Computed values

1. WSe₂ in P6₃mc, hexagonal: r2SCAN and r2SCAN+rVV10 highest polar longitudinal optical phonon frequency 311 cm^-1
2. ZnBeTe₂ in I4̄2d, tetragonal: r2SCAN and r2SCAN+rVV10 highest polar longitudinal optical phonon frequency 465 cm^-1
3. olivine LiMgPO₄: DFT (r2SCAN) highest polar longitudinal optical phonon frequency 1191 cm^-1
4. Ba₃AgNb₂O₉ in C2/m, monoclinic: r2SCAN and HSE06 highest polar longitudinal optical phonon frequency 812 cm^-1